Task: estimate the isotropic Eliashberg theory in PBEsol result for LuThS2 (R-3m).
Answer: isotropic Migdal–Eliashberg critical temperature 0.0 K

Task: estimate the isotropic Eliashberg theory in PBEsol result for GaZrRh₂ (I4/mmm).
Answer: isotropic Migdal–Eliashberg critical temperature 0.0 K

Task: estimate the isotropic Eliashberg theory in PBEsol result for Ir₃LaB₂ (P6/mmm).
Answer: isotropic Migdal–Eliashberg critical temperature 3.0 K
When it is measured, the superconducting temperature is 1.65 K (CaCu5 type (hP6)).

Task: estimate the isotropic Eliashberg theory in PBEsol result for LaGeSi (I4̄m2).
Answer: isotropic Migdal–Eliashberg critical temperature 4.2 K

Q: What does isotropic Eliashberg theory in PBEsol give for Zn₃Ru (P6₃/mmc)?
A: The isotropic Migdal–Eliashberg critical temperature is 0.1 K.

Q: What does isotropic Eliashberg theory in PBEsol give for CuPd₂H₂ (I4/mmm)?
A: The isotropic Migdal–Eliashberg critical temperature is 0.6 K.

Task: estimate the isotropic Eliashberg theory in PBEsol result for Li2MgIn (Fm-3m).
Answer: isotropic Migdal–Eliashberg critical temperature 0.2 K

Task: estimate the isotropic Eliashberg theory in PBEsol result for AuPtBa₂ (Amm2).
Answer: isotropic Migdal–Eliashberg critical temperature 0.0 K

Task: estimate the isotropic Eliashberg theory in PBEsol result for β-PbLi.
Answer: isotropic Migdal–Eliashberg critical temperature 2.5 K

Task: estimate the isotropic Eliashberg theory in PBEsol result for ZrMg₂Li (P4/mmm).
Answer: isotropic Migdal–Eliashberg critical temperature 2.5 K

Q: What does isotropic Eliashberg theory in PBEsol give for PtMg₂Sr (Cmcm)?
A: The isotropic Migdal–Eliashberg critical temperature is 0.0 K.

Q: What does isotropic Eliashberg theory in PBEsol give for SrMo2N2 (R-3m)?
A: The isotropic Migdal–Eliashberg critical temperature is 9.5 K.

Task: estimate the isotropic Eliashberg theory in PBEsol result for Rh2P (Fm-3m).
Answer: isotropic Migdal–Eliashberg critical temperature 0.0 K
As measured, it has a superconducting temperature of 1.3 K (C1, formula printed as PRh2).

Task: estimate the isotropic Eliashberg theory in PBEsol result for GaSr₆Ge (P6̄).
Answer: isotropic Migdal–Eliashberg critical temperature 0.0 K

Task: estimate the isotropic Eliashberg theory in PBEsol result for Al₇Li (Fm3̄m).
Answer: isotropic Migdal–Eliashberg critical temperature 0.7 K

Task: estimate the isotropic Eliashberg theory in PBEsol result for Be₄ThLaSi₄ (P4/mmm).
Answer: isotropic Migdal–Eliashberg critical temperature 3.1 K